{"formula": "MgMoO6PbSr", "sg": "#82", "xc": "CHGNet 0.3.0 (machine-learned potential)", "cell volume [Å³]": 259.5, "number of formula units Z": 2, "volume per atom [Å³]": 12.98}
{"formula": "rock-salt hafnium(III) nitride", "xc": "optB88-vdW", "cell volume [Å³]": 93.18, "number of formula units Z": 4}
{"formula": "AgLa2Sr", "sg": "#99", "xc": "PBEsol", "cell volume [Å³]": 130.8, "number of formula units Z": 1}
{"formula": "SnF2", "sg": "Pbcn", "xc": "r2SCAN", "cell volume [Å³]": 209.8, "number of formula units Z": 4, "volume per atom [Å³]": 17.48}
{"formula": "ordered GaTe0.375Se0.375S0.25", "sg": "#6", "xc": "PET-MAD-S 1.6+D3(BJ) (machine-learned potential)", "cell volume [Å³]": 414.5, "number of atoms in the cell": 16, "volume per atom [Å³]": 25.91}
{"formula": "InGa4PSb4", "sg": "Cm", "xc": "SevenNet-0 (machine-learned potential)", "cell volume (20 atoms) [Å³]": 583.7}
{"formula": "BaRuZn3", "sg": "#74", "xc": "r2SCAN", "cell volume [Å³]": 444.2, "number of formula units Z": 4, "volume per atom [Å³]": 22.21}
{"formula": "t-tellurium", "xc": "PBEsol", "cell volume (3 atoms) [Å³]": 96.08}
{"formula": "Ba4I3S", "sg": "#166", "xc": "r2SCAN+rVV10", "cell volume (hexagonal axes, Z = 3) [Å³]": 932.9}
{"formula": "BiNaPb2Se4", "sg": "#10", "xc": "r2SCAN+rVV10", "cell volume [Å³]": 218.8, "number of formula units Z": 1, "volume per atom [Å³]": 27.35}
{"formula": "Sn3Si5", "sg": "P-43m", "xc": "PET-OMat-S (machine-learned potential)", "cell volume [Å³]": 206.4, "number of formula units Z": 1}
{"formula": "TaTiW", "sg": "#38", "xc": "EAM (force field)", "cell volume (Z = 4) [Å³]": 205.4, "volume per atom [Å³]": 17.12}
{"formula": "VO", "sg": "C2/m", "xc": "r2SCAN", "cell volume [Å³]": 203.8, "number of formula units Z": 10}
{"formula": "Ga4PbSn3", "sg": "#121", "xc": "MACE-MPA-0 (machine-learned potential)", "cell volume (Z = 2) [Å³]": 392.9}
{"formula": "InHg3O2", "sg": "Pmma", "xc": "MACE-MPA-0 (machine-learned potential)", "cell volume (12 atoms) [Å³]": 261.1, "volume per atom [Å³]": 21.76}
{"formula": "SSeSn", "sg": "#11", "xc": "rVV10", "cell volume [Å³]": 152.4, "number of atoms in the cell": 6}